Calculated properties

1. PdLaSi (space group No. 109): PBEsol+DMFT electronic specific-heat coefficient γ 4.050 mJ/(mol K²)
2. SrRh6Se8 (space group R-3): DFT (r2SCAN) energy above the hull (EAH) 103 meV per atom, atomization energy per atom 4.26 eV atom⁻¹, D(E<sub>F</sub>) 0.45 per eV per atom, unrenormalised electronic heat capacity coefficient 15.9 mJ/(mol K²), ρ<sub>calc</sub> 7.25 g/cm^3
3. VTaCS2 (space group P3m1): PBEsol+DMFT electronic specific-heat coefficient γ 3.320 mJ/(mol K²)
4. MnAg<sub>2</sub>NaBr<sub>6</sub> (space group No. 146): r2SCAN+U+rVV10 energy above the hull (EAH) 31 meV per atom, D(E<sub>F</sub>) 0.52 per eV per atom, unrenormalised electronic heat capacity coefficient 12.2 mJ/(mol K²), ρ<sub>calc</sub> 4.85 g/cm^3
5. Al<sub>2</sub>Rh<sub>4</sub>FeSc (space group No. 123): DFT (r2SCAN) energy above the hull (EAH) 0.0 meV per atom, atomization energy per atom 5.65 eV atom⁻¹, D(E<sub>F</sub>) 0.19 per eV per atom, unrenormalised electronic heat capacity coefficient 3.52 mJ/(mol K²), ρ<sub>calc</sub> 8.39 g/cm^3
6. a-Ca<sub>0.6</sub>Al<sub>0.4</sub>: DFT (r2SCAN) (remark: a learned potential made the glass) vibrational entropy at 300 K 4.34 k_B per atom, ZPE 28.8 meV per atom
7. amorphous Si66Al34 oxynitride with 60% N: r2SCAN+rVV10 (remark: a learned potential made the glass) vibrational entropy at 300 K 1.37 k_B per atom, ZPE 104 meV per atom
8. NiSb with tin occupying 3 out of 10 antimony sites: DFT (r2SCAN) relative formation volume -16.8 %, formation enthalpy -0.278 eV/atom, decomposition energy (compound minus competing phases) -0.018 eV/atom